Computed values

Within r2SCAN+rVV10 with HSE06 band edges, a Se-site vacancy in Ag2SnTe2Se (space group Cmc2_1) (defect formation energy minimized over growth conditions) is found to have a formation energy with the Fermi level at midgap of 1.61 eV.

Within r2SCAN with HSE06 band edges, O vacancy in Ba7Zr(BO3)6 (space group R-3) (site 18f at 0.04 0.87 0.17, in the growth that favours it most) is found to have a formation energy with the Fermi level at midgap of 1.22 eV.

Cl on O's site in La2AgP2O (space group C2/m) (in the growth that favours it most) was studied in r2SCAN with HSE06 band edges (remark: further charges may be stable), where its formation energy with the Fermi level at midgap equals 1.88 eV.

Within r2SCAN with HSE06 band edges, S at the Se position in LiGeSe2 (space group P-1) (2i site at (0.24, 0.02, 0.75), under the growth conditions most favorable for the defect) is found to have a formation energy with the Fermi level at midgap of 0.12 eV.

S at the O position in C18H15CrNO3 (space group P-1) (2i site, fractional coordinates 0.41, 0.1, 0.03, in equilibrium with the competing phases the host would decompose into) was studied in r2SCAN+rVV10 with HSE06 band edges, where its formation energy with the Fermi level at midgap equals 0.96 eV.

An In-site vacancy in CaFe2O4-type strontium indate (Wyckoff position 4c at (0.07, 0.25, 0.39), growth conditions giving the defect its lowest formation energy) was studied in r2SCAN with HSE06 band edges (remark: further charges may be stable), where its formation energy with the Fermi level at midgap equals 4.00 eV.

Within r2SCAN with HSE06 band edges, P on Se's site in OsSbSe (space group P21/c) (in the growth that favours it most) (remark: further charges may be stable) is found to have a formation energy with the Fermi level at midgap of 0.12 eV.

Br on Se's site in SiSe2 (space group I-42d) (in the growth that favours it most) was studied in r2SCAN+rVV10 with HSE06 band edges, where its formation energy with the Fermi level at midgap equals 1.34 eV.

Within r2SCAN+rVV10 with HSE06 band edges, H in an interstitial position in Te2SO7 (space group Pmn2_1) (defect formation energy minimized over growth conditions) (remark: The perfect crystal gains by a distortion that a defect or a carrier set off in another calculation, so it is probably unstable at 0 K, and these numbers are for the undistorted form) is found to have a formation energy with the Fermi level at midgap of 0.72 eV.

Si at the Al position in AgCdAlTe3 (space group Cm) (defect formation energy minimized over growth conditions) was studied in r2SCAN+rVV10 with HSE06 band edges, where its formation energy with the Fermi level at midgap equals 0.89 eV.

A S-site vacancy in Zn4(P2S6)3 (space group C2/m) (4i site at (0.4, 0, 0.12), under the growth conditions most favorable for the defect) was studied in r2SCAN+rVV10 with HSE06 band edges (remark: further charges may be stable; From another starting structure this defect rearranged the whole cell, so a lower form exists, its energies are upper limits, and its levels may be wrong), where its formation energy with the Fermi level at midgap equals 1.14 eV.

Within r2SCAN with HSE06 band edges, Se vacancy in YSeF (space group P21/m) (site 2e at 0.16 0.25 0.99, in the growth that favours it most) (remark: further charges may be stable) is found to have a formation energy with the Fermi level at midgap of 0.71 eV.

Within r2SCAN with HSE06 band edges, N at the O position in yttrium scandate (space group Pnma) (defect on 8d at 0.19, 0.57, 0.69, under the growth conditions where it forms most easily) (remark: further charges may be stable) is found to have a formation energy with the Fermi level at midgap of 1.28 eV.

Li at the Zn position in ordered Hg0.5Zn0.5S (space group Cm) (2a position (0.75, 0, 0.24), optimal growth conditions for forming this defect) was studied in r2SCAN with HSE06 band edges (remark: further charges may be stable), where its formation energy with the Fermi level at midgap equals 0.23 eV.

Within r2SCAN+rVV10 with HSE06 band edges, vanadium at the Ga position in Ag2InGaTe4 (space group I-4) (defect formation energy minimized over growth conditions) (remark: further charges may be stable) is found to have a formation energy with the Fermi level at midgap of 0.78 eV.

Within r2SCAN with HSE06 band edges, interstitial Mo in tetragonal PbTiO3 (space group P4mm) (in the growth that favours it most) (remark: further charges may be stable) is found to have a formation energy with the Fermi level at midgap of 3.38 eV.